FeSbTe (No. 14) / DFT-r2SCAN / elastic constant C46 -15.2 GPa
In4BAs2PSb2 (No. 8), biaxially strained by -2.4% in the (001) plane, cell otherwise fixed / r²SCAN+D3(BJ)-ATM / ΔE vs. the undeformed cell 14.58 meV atom⁻¹ / mean in-plane stress σ_∥ (positive = tensile) -3.862 GPa
intermetallic Sr3PtSn3 (No. 2), neutral vacancy on the Sr sublattice (15-fold site), simulation box of 28 atoms / DFT-r2SCAN / average outward relaxation of the first-neighbor shell around the defect -0.035 angstrom / maximum displacement of a host atom from its unrelaxed position 0.742 angstrom
Mg2Cu6As5 (I4/mmm) / DFT-r2SCAN / unscreened Drude plasma frequency ħω_p 4.98 eV / minimum unscreened plasma energy over polarizations 4.86 eV / lowest plasmon energy 16.38 eV / localised surface plasmon Q factor (−ε_1/ε_2) for 633 nm light 0.78 / opaque-surface solar absorptance α_sol 41 % / daylight transmittance of a 10 nm film 46 %
C13H13OP (No. 7) / r²SCAN+rVV10 / Pugh's ratio B/G 2.60 / speed of longitudinal sound waves 3.74 km s⁻¹ / v_t 1.89 km s⁻¹ / average elastic wave velocity v_m 2.12 km s⁻¹ / T_D 299 K / amorphous limit of the lattice thermal conductivity 0.94 W m-1 K-1
intermetallic CoRh6Ga (No. 12) / DFT-r2SCAN / largest spin magnetic moment in an atom-centered sphere 2.16 Bohr magnetons
SrCN2(01-12)/MoSe2(0001) stack / r²SCAN+rVV10 / work of separation (WoS) 0.340 J/m^2 / shortest film–substrate distance 3.26 angstrom / dipole potential step across the interface -0.394 eV
GeS2O6 (No. 14), Ga-for-Ge substitution, optimal growth conditions for forming the defect / r²SCAN with HSE06 band edges (remark: further charges may be stable) / formation energy at the VBM for charge state +2 0.39 eV / formation energy at the VBM for charge state +1 0.93 eV / formation energy at the VBM for charge state 0 1.40 eV / formation energy at the VBM for charge state -1 3.56 eV
CoSeO4·5H2O (No. 2) / DFT-HSE06 / high-frequency dielectric constant ε_∞ 2.45 / refractive index n 1.56 / birefringence magnitude 0.025 / optical reflectivity at photon energies below E_g 0.049 / electronic polarizability volume 14.4 Å³ per formula unit
VWAs2 (Pmc21) / MACE-MPA-0 (machine-learned potential) / mean atomic volume 15.8 A^3/atom
MgGa2SnN4 (magnesium gallium tin nitride) (No. 121), Nb-for-Sn substitution, 1 out of 4 / DFT-PBEsol (remark: doubtful) / net spin magnetic moment per cell 0.183 Bohr magnetons / maximum site-projected spin moment 0.112 Bohr magnetons
V2Ti2CN3 (No. 65) / PBEsol+DMFT / largest long-lived d-shell local moment in the paramagnetic state 0.393 Bohr magnetons / highest instantaneous on-site magnetic moment of the d electrons 1.800 Bohr magnetons / mass enhancement m*/m 1.457
Sr3P6O6N8 (No. 147), N self-interstitial, chemical potential limit: equilibrium with host decomposition phases / r²SCAN with HSE06 band edges (remark: further charges may be stable) / formation energy at the VBM for charge state +1 3.78 eV / formation energy at the VBM for charge state 0 5.64 eV / formation energy at the VBM for charge state -1 7.34 eV / formation energy at the VBM for charge state -3 11.71 eV
CaPuBr6 (calcium plutonium bromide) (No. 148) / r²SCAN+rVV10 / theoretical E_g (direct) 0.97 eV / theoretical E_g (with SOC) 0.89 eV
intermetallic MnCoNiMg (No. 216) / PET-OMat-S (machine-learned potential) / Voigt–Reuss–Hill shear modulus 68.80 GPa / Hill-averaged Young's modulus 173.8 GPa / elastic stiffness constant C11 178.1 GPa / elastic stiffness constant C12 94.74 GPa / elastic stiffness constant C44 96.27 GPa / Poisson's ratio ν_H in the Hill approximation 0.264
ScPd4Ga (C2/m) / DFT-r2SCAN (remark: metallic, and in good metals electrons carry most of the heat) / Pugh's ratio B/G 3.75 / speed of longitudinal sound waves 4.61 km s⁻¹ / v_t 2.04 km s⁻¹ / average elastic wave velocity v_m 2.31 km s⁻¹ / T_D 276 K / amorphous limit of the lattice thermal conductivity 0.78 W m-1 K-1
Bi2Se3O10 (No. 15) / DFT-r2SCAN / effective hole mass along a direction 24° from the a axis 6.2 m₀ / effective mass of holes in the b direction 12 m₀ / hole eff. mass (24° from ab-plane normal) 13 m₀
Y5Sb3 (yttrium antimonide) (No. 193), (0001)-oriented surface, terminated by half a plane of Y, with Y3Sb3 beneath / r²SCAN+rVV10 / surface energy σ 1.09 J/m^2
Ba2YC2O6F3 (No. 60), K-for-Ba substitution / r²SCAN with HSE06 band edges (remark: further charges may be stable) / unpaired electron count at charge 0 1 / unpaired electron count at charge -1 0.00
BeCuGaTe3 (beryllium copper gallium telluride) (No. 8) / revPBE0+SOC / theoretical bandgap 1.71 eV
rubidium barium phosphate (No. 62) / DFT-r2SCAN / mean atomic volume 16.2 A^3/atom
BaLaPd2Sb2 (P-3m1), neutral Pd-on-La antisite, 24-atom cell / DFT-PBEsol (remark: doubtful) / DOS near E_F (about ±0.4 eV) 0.557 states/eV per atom
titanium tetrafluoride (No. 62), Li interstitial / r²SCAN+rVV10 with HSE06 band edges (remark: further charges may be stable) / unpaired electron count at charge +1 0.00 / unpaired electron count at charge 0 1
intermetallic NdZnSn (0001) surface (No. 194), terminated by half a plane of Nd, with Sn beneath / DFT-r2SCAN / outward relaxation of surface Nd atoms relative to the slab center -0.44 angstrom